First-principles data

Task: estimate the r²SCAN, from the optical spectrum result for SbZr2 [I4/mmm].
Answer: ħω_p (Drude) 3.65 eV

Q: What does PET-OMAD-S (machine-learned potential) give for PtRe [Pmma]?
A: The average volume per atom is 15 A^3/atom.

Q: What does r²SCAN+rVV10 give for LiOH [Ama2]?
A: The ρ_calc is 1.75 g cm⁻³, the energy relative to the most stable decomposition products is -73 meV/atom and the cohesive energy (E_coh) is 3.94 eV/atom.
As measured, LiOH (P4/nmm) has a density of 1.46 g/cm³ and a cohesive energy of 1111.1 kJ/mol, or 3.8387 eV per atom (298.15 K, atomisation enthalpy at 298 K).

Task: estimate the PBEsol result for GaIn2N3 [P-3m1] (in the unit cell of Sc2GaN3).
Answer: calculated bandgap energy 0.8 eV

Q: What does r2SCAN give for BaPdPb6 [I4/m]?
A: The ρ_calc is 9.59 g cm⁻³, the energy relative to the most stable decomposition products is 67 meV/atom, the cohesive energy (E_coh) is 3.17 eV/atom and the total DOS at the Fermi energy is 0.38 per eV per atom.

Task: estimate the PBEsol result for magnesium cyanamide [R-3m].
Answer: conduction-band effective mass 0.95 m_e

Task: estimate the r2SCAN result for K4CuO4 [I4/m].
Answer: average volume per atom 18 A^3/atom

Task: estimate the PBEsol result for AgCuSi [P63/mmc].
Answer: average volume per atom 14 A^3/atom

Q: What does HSE06+D3(BJ) give for a two-dimensional structure of gallium(II) sulfide (180°-twisted bilayer with S in the hollow position)?
A: The calculated bandgap energy is 2.9 eV.

Task: estimate the r²SCAN+U result for monoclinic gadolinium tungstate (remark: the magnetic order is undecided).
Answer: maximum atomic magnetic moment μ_max 6.88 μ_B, saturation magnetization 0.69 T and magnetic energy difference ΔE = E_other − E_FM (lowest-energy other order) 0.0 meV per magnetic atom

Task: estimate the PET-MAD, by classical dynamics result for AlBi2GaO6 [Cm] (element: O, temperature: 1200, vacancies: 2).
Answer: log10 O self-diffusivity (or upper limit) in MD simulations with a universal machine-learned force field at T = 1200 K and 2% O-site vacancy concentration -6.65 cm²/s, log10 partial ionic conductivity of oxygen at 1200 K with 2% of O sites unoccupied (MD with a universal ML force field, value or upper bound) -0.95 S/cm and activation energy for O diffusion with 2% O vacancies from MD with a universal potential 0.50 eV

Q: What does r2SCAN give for half-Heusler CdCuSb?
A: The ρ_calc is 7.87 g cm⁻³, the energy relative to the most stable decomposition products is 37 meV/atom, the cohesive energy (E_coh) is 2.54 eV/atom and the total DOS at the Fermi energy is 0.28 per eV per atom.

Task: estimate the PET-OMat-S (machine-learned potential) result for beta-potassium bismuth sulfide.
Answer: ΔH_f -0.8 eV/atom

Q: What does r2SCAN give for barium oxide [R3m]?
A: The average volume per atom is 21 A^3/atom.

Q: What does r2SCAN give for O6ReSr2Zr [P2_1/c]?
A: The ρ_calc is 6.88 g cm⁻³, the energy relative to the most stable decomposition products is 31 meV/atom and the cohesive energy (E_coh) is 6.34 eV/atom.

Q: What does rigid-ion Morse (force field) give for MgO2Zn [P-6m2] (ε_[1-100] = +1%, uniaxial)?
A: The average volume per atom is 11 A^3/atom.